{"compound": "trigonal Ag2Ca3Sb4Zn2", "space_group": "P-3m1, no. 164", "method": "r2SCAN+rVV10", "interband ε2 at 3 eV": 24, "interband ε2 at 5 eV": 8.2}
{"compound": "orthorhombic Hf2PtRh5", "space_group": "Pbam, no. 55", "method": "r2SCAN meta-GGA", "interband ε2 at 0.5 eV": 27, "interband ε2 at 0.75 eV": 33, "interband ε2 at 1 eV": 47, "interband ε2 at 1.25 eV": 39, "interband ε2 at 1.5 eV": 32, "interband ε2 at 2 eV": 14}
{"compound": "monoclinic CaLaSb4Y2", "space_group": "P2/m, no. 10", "method": "r2SCAN+rVV10", "interband ε2 at 0.5 eV": 14, "interband ε2 at 0.75 eV": 20, "interband ε2 at 1 eV": 14, "interband ε2 at 1.25 eV": 12, "interband ε2 at 1.5 eV": 9.1, "interband ε2 at 2 eV": 7.4}
{"compound": "Sc5Cu2Te", "space_group": "I4/mcm", "method": "r2SCAN meta-GGA", "interband ε2 at 3 eV": 8.3, "interband ε2 at 5 eV": 6.0}
{"compound": "orthorhombic Bi3Ca", "space_group": "Cmcm, no. 63", "method": "r2SCAN+rVV10", "interband ε2 at 0.5 eV": 122, "interband ε2 at 0.75 eV": 66, "interband ε2 at 1 eV": 36, "interband ε2 at 1.25 eV": 24, "interband ε2 at 1.5 eV": 20, "interband ε2 at 2 eV": 16}
{"compound": "YMgPt2Ge2", "space_group": "P-3m1", "method": "r2SCAN meta-GGA", "interband ε2 at 3 eV": 11, "interband ε2 at 5 eV": 8.5}
{"compound": "rhombohedral CrMnNi4Sn2", "space_group": "R-3m, no. 166", "method": "r2SCAN meta-GGA", "interband ε2 at 3 eV": 9.6, "interband ε2 at 5 eV": 7.9}
{"compound": "half-Heusler FeSbTi", "method": "r2SCAN meta-GGA", "interband ε2 at 0.5 eV": 18, "interband ε2 at 0.75 eV": 4.8, "interband ε2 at 1 eV": 3.6, "interband ε2 at 1.25 eV": 6.9, "interband ε2 at 1.5 eV": 11, "interband ε2 at 2 eV": 11}
{"compound": "hexagonal RhSnZr", "space_group": "P-62c, no. 190", "method": "r2SCAN meta-GGA", "interband ε2 at 3 eV": 19, "interband ε2 at 5 eV": 11}
{"compound": "monoclinic AsSb2Sc4Te", "space_group": "P2/m, no. 10", "method": "r2SCAN meta-GGA", "interband ε2 at 3 eV": 13, "interband ε2 at 5 eV": 7.5}
{"compound": "Pd2Zn2In", "space_group": "P4/mbm", "method": "r2SCAN meta-GGA", "interband ε2 at 0.5 eV": 64, "interband ε2 at 0.75 eV": 21, "interband ε2 at 1 eV": 17, "interband ε2 at 1.25 eV": 29, "interband ε2 at 1.5 eV": 27, "interband ε2 at 2 eV": 12}
{"compound": "D019 InTi3", "method": "r2SCAN meta-GGA", "interband ε2 at 0.5 eV": 87, "interband ε2 at 0.75 eV": 63, "interband ε2 at 1 eV": 50, "interband ε2 at 1.25 eV": 29, "interband ε2 at 1.5 eV": 18, "interband ε2 at 2 eV": 20}